Q: What does r2SCAN+D4 give for Al₂Au₃ (Pnma, orthorhombic) (remark: doubtful)?
A: The average DOS within approximately ±0.4 eV of the Fermi level is 0.210 states/eV per atom.

Q: What does DFT (r2SCAN) give for LaPd₄Sn₂Y (P6̄m2, hexagonal)?
A: The volume is 21 A^3/atom.